MoPt2-type VPt₂ [Immm, orthorhombic], -2.25% biaxial strain parallel to (010), zero out-of-plane strain | DFT (PBEsol) | near-Fermi-level density of states (DOS, window half-width ≈ 0.2 eV) 0.623 states/eV per atom | mean carrier speed at the Fermi energy 5.111 10⁵ m/s | E_strain 29.23 meV per atom | ⟨σ∥⟩ (tension positive) -15.60 GPa
Cu₃Sn₄ [C2/m, monoclinic], strained +2.25% in shear between [100] and [010] | HSE06 hybrid DFT | near-Fermi-level density of states (DOS, window half-width ≈ 0.2 eV) 0.312 states/eV per atom | E_strain 0.841 meV per atom | tangential stress 0.624 GPa
Rh₄Pt₅Zn [P4/mmm, tetragonal], (110) slab, 3.9-Å-thick slab | HSE06 hybrid DFT | near-Fermi-level density of states (DOS, window half-width ≈ 0.2 eV) 1.009 states/eV per atom
Ca5Au2 [C2/c], (001) surface, 11.4 Å film | HSE12s | near-Fermi-level density of states (DOS, window half-width ≈ 0.2 eV) 0.656 states/eV per atom
Sn₄Se₅ [I4/m, tetragonal], strained +1.5% in shear between [100] and [001] | HSE06 hybrid DFT | near-Fermi-level density of states (DOS, window half-width ≈ 0.2 eV) 0.390 states/eV per atom
TiVGe [I4/mmm], -0.5% uniaxial strain along [100] | OFR2 | near-Fermi-level density of states (DOS, window half-width ≈ 0.2 eV) 0.552 states/eV per atom
Ru₂RhAl₃ [Cmmm, orthorhombic] | DFT-LDA | near-Fermi-level density of states (DOS, window half-width ≈ 0.2 eV) 0.664 states/eV per atom
TiVMo2O6 [R3], +3.6% biaxial strain in the (0001) plane | DFT-LDA (remark: doubtful) | near-Fermi-level density of states (DOS, window half-width ≈ 0.2 eV) 0.767 states/eV per atom | spin polarisation near the Fermi level -5.12 % | maximum spin magnetic moment on a single atom 1.071 Bohr magnetons
LuAu2In2 [I4/mmm], on the lattice of LaAu2In2 | DFT (PBEsol) | near-Fermi-level density of states (DOS, window half-width ≈ 0.2 eV) 0.469 states/eV per atom | orientationally averaged unscreened plasma frequency 5.983 eV | unscreened plasma energy in the basal plane 6.129 eV | bare c-axis plasma frequency ωp,c 5.679 eV | ⟨ρλ⟩ (orientational average) 11.91 10⁻¹⁶ Ω m² | (ρλ)_ab 11.27 10⁻¹⁶ Ω m²
TiCoAl [P6₃/mmc, hexagonal], (101̄0) slab, 7.2-Å-thick slab | DFT (PBEsol) | near-Fermi-level density of states (DOS, window half-width ≈ 0.2 eV) 0.655 states/eV per atom
ZrAuCuSn [F4̄3m, cubic] | rev-vdW-DF2 | near-Fermi-level density of states (DOS, window half-width ≈ 0.2 eV) 0.438 states/eV per atom
MnFe₂MgN [P4/mmm, tetragonal], biaxially strained by +2% in the (001) plane | WC | near-Fermi-level density of states (DOS, window half-width ≈ 0.2 eV) 0.801 states/eV per atom | spin polarisation near the Fermi level -39.31 % | maximum spin magnetic moment on a single atom 1.590 Bohr magnetons
MoCd₆ [Fm3̄m, cubic] | vdW-DF-cx (remark: doubtful) | near-Fermi-level density of states (DOS, window half-width ≈ 0.2 eV) 0.694 states/eV per atom | spin polarisation near the Fermi level -16.98 % | maximum spin magnetic moment on a single atom 0.141 Bohr magnetons
Ca₂Rh [Fm3̄m, cubic], (111) slab, 15.7-Å-thick slab | DFT (PBEsol) | near-Fermi-level density of states (DOS, window half-width ≈ 0.2 eV) 0.820 states/eV per atom
Ca₂NiGa₃Al₄ [P4̄m2, tetragonal] | HSE06 hybrid DFT | near-Fermi-level density of states (DOS, window half-width ≈ 0.2 eV) 0.276 states/eV per atom
SrAgI₅Br [P1, triclinic] | MS-PBEl (remark: doubtful: the average over energy may be far from the value at the Fermi level itself, and can even change the other way) | near-Fermi-level density of states (DOS, window half-width ≈ 0.2 eV) 0.538 states/eV per atom
Hf₃ZrCN₃ [Pm3̄m, cubic], biaxially strained by +0.8% in the (110) plane | vdW-DF-cx | near-Fermi-level density of states (DOS, window half-width ≈ 0.2 eV) 0.283 states/eV per atom
ZrTa2Mo2C5 [C2/m], +2% biaxial strain in the (100) plane | r2SCAN meta-GGA | near-Fermi-level density of states (DOS, window half-width ≈ 0.2 eV) 0.220 states/eV per atom | E_strain 16.17 meV per atom | ⟨σ∥⟩ (tension positive) 11.04 GPa
orthorhombic tungsten phosphide, (110) slab, 8.4-Å-thick slab | HSE06 hybrid DFT | near-Fermi-level density of states (DOS, window half-width ≈ 0.2 eV) 0.389 states/eV per atom
Pu₂Rh₂In [P4/mbm, tetragonal], uniaxial strain ∥ [100]: +2.4%, transverse dimensions constant | HSE06 hybrid DFT | near-Fermi-level density of states (DOS, window half-width ≈ 0.2 eV) 0.445 states/eV per atom | spin polarisation near the Fermi level 19.11 % | maximum spin magnetic moment on a single atom 4.712 Bohr magnetons
NbAg [P4/nmm, tetragonal] | SCAN | near-Fermi-level density of states (DOS, window half-width ≈ 0.2 eV) 0.724 states/eV per atom | mean carrier speed at the Fermi energy 4.205 10⁵ m/s
TaNbC [Fmmm] | HISS+SOC | near-Fermi-level density of states (DOS, window half-width ≈ 0.2 eV) 0.312 states/eV per atom
Cu₂HgPbS₄ [I4̄2m, tetragonal] | r2SCAN+rVV10 | near-Fermi-level density of states (DOS, window half-width ≈ 0.2 eV) 0.232 states/eV per atom
LaPtC2 [Amm2] | HSE06 hybrid DFT | near-Fermi-level density of states (DOS, window half-width ≈ 0.2 eV) 0.249 states/eV per atom | mean carrier speed at the Fermi energy 4.905 10⁵ m/s